Simulation summary

Ta2 V1 W3 (space group P4/mmm)
functional: rev-vdW-DF2
remark: doubtful: it includes the strain energy of another functional's geometry
formation energy from the elements: -0.06 eV per atom